Calculated properties

tantalum palladium carbide Ta₂Pd₂C (space group No. 164), (0001) facet, slab: large
functional: DFT (r2SCAN)
energy of fluorine adsorption with the regularized-restored SCAN (r²SCAN) functional: -0.17 eV